First-principles data

compound	space group	theory	remark	result
NiPt3Te4 (nickel platinum telluride)	Fmmm	DFT-PBEsol	-	volume of the unit cell (32 atoms) 810.3 Å³
CrB2 (chromium boride)	P63/mmc	DFT-r2SCAN	-	volume of the unit cell 93.00 Å³; number of formula units Z 4
HfTa2Nb2N5 (hafnium tantalum niobium nitride)	I4/mmm	DFT-r2SCAN	-	volume of the unit cell (Z = 2) 218.9 Å³
KSb5S8	Pc	LAK	it relaxed far from the starting structure	volume of the unit cell 1629 Å³; number of formula units Z 4
TaSi3Ge4	Pm	PET-OMat-S (machine-learned potential)	-	volume of the unit cell 186.4 Å³; number of formula units Z 1
InAlAsSb	Pmm2	PET-OMAD-S (machine-learned potential)	-	volume of the unit cell 226.9 Å³; number of formula units Z 2; volume per atom 28.37 Å³
ZrReGe (zirconium rhenium germanide)	P-62m	DFT-r2SCAN	-	volume of the unit cell 150.1 Å³; number of formula units Z 3
Ca3MgMo4O16 (calcium magnesium molybdenum oxide)	C2	DFT-r2SCAN	-	volume of the unit cell 591.9 Å³; number of formula units Z 2
CaRhCoP2 (calcium rhodium cobalt phosphide)	I-4m2	DFT-HSE06	-	volume of the unit cell 149.9 Å³; number of atoms in the cell 10
NaAlSnS4	I-4	DFT-PBEsol	-	volume of the unit cell (Z = 2) 353.4 Å³
La2PdN2 (lanthanum palladium nitride)	I4/mmm	DFT-r2SCAN	-	volume of the unit cell 178.7 Å³; number of formula units Z 2; volume per atom 17.87 Å³
CrGeOS	Amm2	r2SCAN+rVV10	-	volume of the unit cell 128.8 Å³; number of formula units Z 2
CsPbBr3	I4/mcm	DFT-HSE06	-	volume of the unit cell 826.0 Å³; number of atoms in the cell 20
H2SeO3	P1	PBEsol+D3(BJ)	-	volume of the unit cell 118.9 Å³; number of atoms in the cell 12
BaSO3	P21/m	PBE0	-	volume of the unit cell 165.0 Å³; number of formula units Z 2; volume per atom 16.50 Å³
K2Sr2Si2O7	P-31m	DFT-r2SCAN	-	volume of the unit cell 193.2 Å³; number of formula units Z 1; volume per atom 14.86 Å³